Calculated properties

1. GaAl4Sb5 in Imm2: PET-OMat-S (machine-learned potential) unit cell volume 603.8 Å³, number of formula units Z 2
2. orthorhombic lanthanum dititanate in Cmc2_1: SevenNet-l3i5 (machine-learned potential) unit cell volume (44 atoms) 573.2 Å³
3. TaZnAg in P4/nmm: r²SCAN volume of the conventional unit cell (Z = 2) 98.10 Å³
4. InGaTe2 in Cm: rev-vdW-DF2 unit cell volume 241.0 Å³, number of formula units Z 2, volume per atom 30.12 Å³